Simulation summary

At the r²SCAN level, triclinic Hf₃ZrO₈ in P1, triclinic (remark: signs depend on the cell's orientation) shows a piezoelectric coefficient d11 of -0.2 pC/N, a piezoelectric coefficient d12 of -0.1 pC/N, a piezoelectric coefficient d13 of 0.3 pC/N, a piezoelectric coefficient d14 of 0.2 pC/N, a piezoelectric coefficient d15 of 0.0 pC/N and a piezoelectric coefficient d16 of 7.0 pC/N.
At the r²SCAN level, alpha-BiB3O6 in C2 (remark: signs depend on the cell's orientation) shows a piezoelectric coefficient d34 of -44.0 pC/N and a piezoelectric coefficient d36 of -9.3 pC/N.
According to r²SCAN, CaZnSiO4·H2O in Cc (remark: signs depend on the cell's orientation) has a piezoelectric coefficient d31 of 0.7 pC/N, a piezoelectric coefficient d32 of -2.6 pC/N, a piezoelectric coefficient d33 of 2.7 pC/N and a piezoelectric coefficient d35 of -1.0 pC/N.